Calculated properties

Sr<sub>2</sub>BiSbO<sub>6</sub> (P2<sub>1</sub>/c, no. 14)
functional: DFT (r2SCAN)
elastic constant (C11): 204 GPa
elastic constant (C12): 115 GPa
elastic constant (C13): 85.6 GPa
elastic constant (C22): 214 GPa
elastic constant (C23): 81.6 GPa
elastic constant (C33): 231 GPa

K<sub>2</sub>Sn(NH<sub>2</sub>)<sub>6</sub> (R-3, no. 148), negative charge carriers (e⁻)
functional: r2SCAN+SOC
highest power factor over relaxation time (300 K): 2.8 ×10¹⁰ W/(m K² s)
highest power factor over relaxation time (600 K): 7.7 ×10¹⁰ W/(m K² s)
highest power factor over relaxation time (900 K): 14 ×10¹⁰ W/(m K² s)

theta-Al<sub>2</sub>Cu (I4/mcm, no. 140), Ta at the Cu position (TaCu), 6.25% Ta-doped
functional: hybrid DFT (HSE06)
density of states within about 0.4 eV of the Fermi level: 0.298 states/eV per atom

Au(111)/ML BiOI
functional: r2SCAN+rVV10 with HSE06 band edges
remark: this method failed a lab check: a barrier's change between two contacts, against spectra
hole barrier: 2.29 eV